Formula	Space group	Case	Theory	Remark	Result
Cu₂CdGeTe₂Se₂	Fmm2	In substituting for Cd	HSE06	-	(+/0) defect level above the top of the valence band 0.59 eV; (+/0) defect level below the bottom of the conduction band 0.02 eV
CdInPS	R3m	Mn on In's site	HSE06	-	(0/-) defect level above the top of the valence band 0.45 eV; (0/-) defect level below the bottom of the conduction band 1.13 eV
BaHf(PO4)2	P-3m1	N on O's site, site 6i at 0.18 0.82 0.33	HSE06	The perfect crystal gains by a distortion that a defect or a carrier set off in another calculation, so it is probably unstable at 0 K, and these numbers are for the undistorted form	(+/0) defect level above the top of the valence band 1.38 eV; (+/0) defect level below the bottom of the conduction band 4.88 eV; (0/-) defect level above the top of the valence band 2.44 eV; (0/-) defect level below the bottom of the conduction band 3.82 eV
K2MgH4	I4/mmm	Mn on Mg's site	r2SCAN with HSE06 band edges	-	(3+/+) defect level above the top of the valence band 0.82 eV; (3+/+) defect level below the bottom of the conduction band 3.69 eV; (+/0) defect level above the top of the valence band 1.85 eV; (+/0) defect level below the bottom of the conduction band 2.66 eV; (0/-) defect level above the top of the valence band 4.48 eV; (0/-) defect level below the bottom of the conduction band 0.03 eV
Sc₂WO₆	P4₂/mnm	Mg substituting for Sc	r2SCAN with HSE06 band edges	further charges may be stable	(0/-) defect level above the top of the valence band 0.65 eV; (0/-) defect level below the bottom of the conduction band 3.28 eV
Mg2OSe	Pmmn	Mg vacancy, site 2a at 0.25 0.25 0.17	HSE06	further charges may be stable	(-/2-) defect level above the top of the valence band 0.51 eV; (-/2-) defect level below the bottom of the conduction band 3.06 eV
HfO2	Pca21	Ti on Hf's site next to a vacancy of Hf	r2SCAN	Ti_Hf–v_Hf(-4) may not be converged; Ti_Hf–v_Hf can rearrange into a lower defect	(2-/4-) defect level above the top of the valence band 1.10 eV
Bi₆SeO₁₂	R3̄	Sn substituting for Bi	r2SCAN with HSE06 band edges	-	(+/0) defect level above the top of the valence band 1.76 eV; (+/0) defect level below the bottom of the conduction band 1.26 eV; (0/-) defect level above the top of the valence band 2.91 eV
Ca₄GeP₄	P4₂/nmc	P self-interstitial	r2SCAN with HSE06 band edges	-	(+/0) defect level above the top of the valence band 0.78 eV; (+/0) defect level below the bottom of the conduction band 0.03 eV
Cu₂HfTe₂Se	C2/m	N substituting for Se	r2SCAN with HSE06 band edges	-	(0/-) defect level above the top of the valence band 0.02 eV; (0/-) defect level below the bottom of the conduction band 0.86 eV
4H-SiC	P63mc	C on Si's site next to N on C's site	r2SCAN	-	(+/0) defect level above the top of the valence band 1.36 eV; (0/-) defect level above the top of the valence band 2.48 eV
SrBi2Nb2O9	Cmc21	O vacancy, site 4a at 0 0.3 0.46	r2SCAN with HSE06 band edges	further charges may be stable	(2+/+) defect level above the top of the valence band 3.31 eV
Mg₆Se₅S	C2/m	Mg self-interstitial	r2SCAN with HSE06 band edges	further charges may be stable	(2+/+) defect level above the top of the valence band 2.61 eV; (2+/+) defect level below the bottom of the conduction band 0.17 eV
zinc blende Si₀.₅Ge₀.₅	-	As substituting for Si paired with Sb substituting for Si, an ordered alloy	r2SCAN	-	(2+/+) defect level above the top of the valence band 0.62 eV
YAlTeO₆	P3̄1c	Mg substituting for Al	DD-RSH-CAM	further charges may be stable	(0/-) defect level above the top of the valence band 2.29 eV; (0/-) defect level below the bottom of the conduction band 5.22 eV
niocalite Ca₇NbSi₄O₁₇F	-	Ca vacancy, site 2a at 0 0.12 0	r2SCAN with HSE06 band edges	-	(-/2-) defect level above the top of the valence band 2.17 eV; (-/2-) defect level below the bottom of the conduction band 3.42 eV